Simulation summary

formula	space group	functional	result
ZrGa2Al	I-4m2	SCAN+rVV10	unit cell volume 135.9 Å³; number of formula units Z 2; volume per atom 16.99 Å³
2H-InAs	-	PBEsol	cell volume V (4 atoms) 113.0 Å³
KBiOF2	P4/nmm	r²SCAN	unit cell volume 163.4 Å³; number of atoms in the cell 10; volume per atom 16.34 Å³
Ag2HgGeS2Se2	Fmm2	PBEsol	cell volume (32 atoms) 770.4 Å³; volume per atom 24.08 Å³
MgZnSc4O8	F-43m	PBE	unit-cell volume 685.7 Å³; number of atoms in the cell 56
HgCPN	P21/m	r2SCAN+rVV10	conventional cell volume 160.2 Å³; number of formula units Z 2; volume per atom 20.02 Å³
Rb2NaLiO2	Ibam	r2SCAN+rVV10	volume of the unit cell 385.2 Å³; number of formula units Z 4
cubic perovskite BaMoO3	-	PBE	volume of the unit cell 67.16 Å³; number of atoms in the cell 5
alpha-SnO	-	LDA	unit cell volume (Z = 2) 67.67 Å³
In2LiGe	F-43m	MS2	cell volume 339.2 Å³; number of atoms in the cell 16
ZnGeN2	R-3m	PET-MAD-S 1.6 (machine-learned potential)	unit-cell volume (hexagonal axes, Z = 3) 113.9 Å³; volume per atom 9.489 Å³
LaTaP2I2	R-3m	PBE	unit-cell volume (hexagonal axes, Z = 3) 467.9 Å³
ZrV2Te4	C2/m	PBEsol	volume of the conventional unit cell 332.6 Å³; number of formula units Z 2
TiMo2NbS8	P3m1	GFN1-xTB (tight binding)	unit-cell volume 206.0 Å³; number of formula units Z 1
In5PBi2Sb2	I-4m2	PBEsol	volume of the unit cell (20 atoms) 676.6 Å³; volume per atom 33.83 Å³
Lu2ScInN4	P4/mmm	r²SCAN	cell volume 102.6 Å³; number of formula units Z 1; volume per atom 12.82 Å³
Na3Tl2InO6	C2/m	r²SCAN	volume of the conventional unit cell (24 atoms) 313.9 Å³
CdAlSbTe	R3m	r²SCAN	volume of the unit cell (hexagonal axes) 384.5 Å³; number of atoms in the cell 12
InSiP	R3m	r²SCAN	unit cell volume (hexagonal axes) 427.3 Å³; number of atoms in the cell 18; volume per atom 23.74 Å³
BiSb5Te9	Cm	rev-vdW-DF2	cell volume V 991.6 Å³; number of atoms in the cell 30
RbCr5S8	C2/m	PBEsol	unit cell volume 507.8 Å³; number of atoms in the cell 28
Zr4InSiC2	P-6m2	PBEsol	volume of the conventional unit cell 134.9 Å³; number of formula units Z 1; volume per atom 16.87 Å³
CaFe6Al6	Immm	r²SCAN	conventional cell volume (26 atoms) 369.5 Å³
Ba2Ni2Si3Ge	Pm	r²SCAN	unit cell volume 165.6 Å³; number of atoms in the cell 8
SrCa3Ag8Al8	I4mm	PBEsol	unit cell volume 819.5 Å³; number of formula units Z 2; volume per atom 20.49 Å³
TiNbWN3	Pm	MACE-MPA-0 (machine-learned potential)	unit-cell volume 121.8 Å³; number of atoms in the cell 12
BaCuSn2	R-3m	GAM	unit cell volume (hexagonal axes) 364.8 Å³; number of formula units Z 3; volume per atom 30.40 Å³
double perovskite Ca3WO6	-	PET-MAD-S 1.6 (machine-learned potential)	unit cell volume (20 atoms) 256.6 Å³
KGaC2O6	R-3	PBEsol	unit-cell volume (hexagonal axes, Z = 3) 356.8 Å³
ZrNb3Al2C2	P3m1	r²SCAN	unit cell volume 121.5 Å³; number of formula units Z 1; volume per atom 15.19 Å³
Ta5Cu	P-1	PBEsol	unit cell volume 100.6 Å³; number of atoms in the cell 6; volume per atom 16.77 Å³
HgCd3STe3	Amm2	vdW-DF2	unit cell volume 591.7 Å³; number of atoms in the cell 16; volume per atom 36.98 Å³